Computed values

Formula	Space group	Case	Method	Seebeck coefficient at 300 K (doping 1e+18 per cm³) [μV/K]	Seebeck coefficient at 300 K (doping 1e+19 per cm³) [μV/K]	Seebeck coefficient at 300 K (doping 1e+20 per cm³) [μV/K]	Seebeck coefficient at 300 K (doping 1e+21 per cm³) [μV/K]
NaBS₂	No. 167	electrons in the conduction band	r2SCAN + SOC	-722	-524	-325	-125